crystal	space group	system	theory	remark	result
MoPtTe4	P-3m1	-	r2SCAN+SOC	doubtful: the run may have ended in a false, metastable or unconverged electronic or spin state	average DOS within approximately ±0.2 eV of the Fermi level 0.638 states/eV per atom; maximum local spin moment 0.024 μ_B
La3 Mo14 O30	#2	-	DFT-r2SCAN	the magnetic order is undecided	largest atomic magnetic moment 0.22 μ_B; μ_0M_s 0.02 T; magnetic energy difference ΔE = E$_{other}$ − E$_{FM}$ (lowest-energy other order) -1 meV per magnetic atom
C$_{16}$H$_{17}$NO$_2$S	#2	-	r2SCAN+rVV10	-	mean Bader basin volume V$_{Bader}$ of C 10.3 Å3; mean Bader basin volume V$_{Bader}$ of H 6.1 Å3; mean Bader basin volume V$_{Bader}$ of O 17.9 Å3; mean Bader basin volume V$_{Bader}$ of N 13.5 Å3; mean Bader basin volume V$_{Bader}$ of S 5.5 Å3
Bi1 Sr1 Y1	#139	-	r2SCAN+rVV10	-	C$_{11}$ 63.0 GPa; C$_{12}$ 23.6 GPa; C$_{13}$ 25.8 GPa; C$_{33}$ 76.4 GPa; C$_{44}$ 22.1 GPa; C$_{66}$ 35.8 GPa
Ag1 Cd2 Ga1 Se4	#8	-	r2SCAN + SOC	-	valence-band spin-splitting energy 7 meV; spin-splitting coefficient α$_{VB}$ 0.90 eV Å; conduction-band spin splitting 7 meV; linear spin-splitting coefficient of the conduction band 0.88 eV Å
Bi2O2Te	I4/mmm	-	DFT-HSE06	-	softest optical mode frequency at q = 0 (negative if unstable) 25.54 cm^-1
Cu4 In2 Mg1 Sc1	#123	-	DFT-r2SCAN	-	optical absorption per unit volume of a small spherical particle in water between 400 and 700 nm 17 μm²/μm³; optical absorption per unit volume of a small spherical particle in water between 700 and 1350 nm 4.8 μm²/μm³
Ir1 Ta1 Ti2	#40	-	BEEF-vdW	-	average DOS within approximately ±0.2 eV of the Fermi level 1.063 states/eV per atom
C$_{12}$H$_8$AgF$_3$N$_2$O$_4$S	#2	-	DFT-HSE06	-	computed direct band gap 3.26 eV; computed band gap with SOC 3.23 eV
SmCr2B6	Immm	-	DFT-r2SCAN	-	mean Bader basin volume V$_{Bader}$ of Sm 15.6 Å3; mean Bader basin volume V$_{Bader}$ of Cr 8.7 Å3; mean Bader basin volume V$_{Bader}$ of B 8.6 Å3
H1 Na3 O4 Se1	#215	-	MACE-MPA-0 (machine-learned potential)	-	ΔE$_f$ -1.21 eV per atom
BaSrTi$_2$O$_6$(100) [I4mm] [perovskite (110)]/ZnS(110) [F$\bar{4}$3m] interface	-	-	r2SCAN+rVV10 with HSE06 band edges	-	valence band offset (BaSrTi$_2$O$_6$ relative to ZnS) -1.45 eV; conduction band offset (BaSrTi$_2$O$_6$ relative to ZnS) -1.54 eV
R-3m MgCN2(01-12) on Fd-3m C(111)	-	-	r2SCAN+rVV10 with HSE06 band edges	-	valence band offset (MgCN$_2$ relative to C) -0.334 eV; conduction band offset (MgCN$_2$ relative to C) -0.613 eV
Cr1 Ga1 O6 W1	#102	-	r2SCAN+U and HSE06	signs depend on the cell's orientation	piezoelectric strain coefficient d$_{15}$ -2.1 pC/N; piezoelectric strain coefficient d$_{31}$ -0.3 pC/N; piezoelectric strain coefficient d$_{33}$ 0.2 pC/N
In2 S4 Te1	#87	at 300 K	r2SCAN+rVV10	-	lattice thermal conductivity 4.1 W/m-K; isotopically pure lattice thermal conductivity 4.1 W/m-K; phonon thermal conductivity for a grain size of 100 nm 2.5 W/m-K; lattice thermal diffusivity α$_L$ 2.7 mm²/s; isochoric volumetric heat capacity 1.50 MJ/(m³ K); anharmonic phonon linewidth as a percentage of phonon frequency (weighted by heat capacity) 2.9
Ga1 Nb1 V2	#123	-	DFT-r2SCAN	-	C$_{11}$ 257 GPa; C$_{12}$ 51.9 GPa; C$_{13}$ 107 GPa; C$_{33}$ 198 GPa; C$_{44}$ 114 GPa; C$_{66}$ 67.6 GPa